Computed values

Formula	Symmetry	Method	Remark	Result
KBaPdAs	Pnma, orthorhombic	r2SCAN meta-GGA	-	magnetic moment 0.00 μB/formula unit
Ba₂Lu₂O₅	Pmma, orthorhombic	HSE06 hybrid DFT	-	net magnetic moment 0.00 μB per formula unit
NaCo₂InIr₂S₈	P-1, triclinic	r²SCAN+rVV10	-	magnetic moment 0.00 μB/formula unit
Na3Pt5	P4/mmm	r2SCAN meta-GGA	-	total magnetic moment 0.00 μB per formula unit
double perovskite Cs₂NaFeCl₆	Fm-3m, cubic	r²SCAN+D3	in its own antiferromagnetic order	magnetic moment 0.00 μB per formula unit
Mg₂IrH₇	Fm-3m, cubic	r2SCAN meta-GGA	-	total spin moment 0.00 μB per formula unit
MgI₂	I-42d, tetragonal	r²SCAN+rVV10	-	total spin moment 0.00 μB/formula unit
Cr₄SnSe₈	F-43m, cubic	r2SCAN meta-GGA	the magnetic order is undecided	net magnetic moment 11.93 μB/formula unit
Co₂FeCl₇	C2/m, monoclinic	r²SCAN+U	the magnetic order is undecided	magnetic moment 1.0 μB/formula unit
Ba₇In₂SbN₂	Cmmm, orthorhombic	r²SCAN+rVV10	-	magnetic moment per formula unit 0.93 μB
Hg₂Cd₂ZnSe₅	I-4m2, tetragonal	r²SCAN+rVV10	-	M_tot 0.00 μB per formula unit
Na₄Li₃Mo₃O₁₂Cl	P-43n, cubic	r2SCAN meta-GGA	-	total magnetic moment per formula unit 0.00 μB